[DFT-r2SCAN] hexagonal Dy3Mn3Ga2Si (P-62m, hexagonal): elastic constant C11 = 134 GPa, elastic constant C12 = 40.2 GPa, elastic constant C13 = 56.2 GPa, elastic constant C33 = 130 GPa, elastic constant C44 = 78.2 GPa